Calculated properties

GLLB-SC run on TiPdSn in F-43m, in the unit cell of HfPdSn finished: theoretical energy gap = 0.5 eV
rev-vdW-DF2 run on Ag2PtBr6 in R-3 finished: enthalpy of formation = -0.3 eV/atom; vs measured: Ag2PtBr6 (phase not stated): formation enthalpy -398 kJ/mol (single crystal, 298 K)
r²SCAN run on Li3IrPd2 in P4/mmm finished: atomic volume = 14 Å3/atom
GGA-PBEsol run on SrCu3AuSb2 in R3m finished: mass per unit volume = 8.662 g/cm³, nearest-neighbor distance averaged over all atoms = 2.717 angstrom, lattice parameter along the a axis = 4.380 angstrom, lattice parameter c = 24.88 angstrom, mean first-shell distance at the Cu site = 2.801 angstrom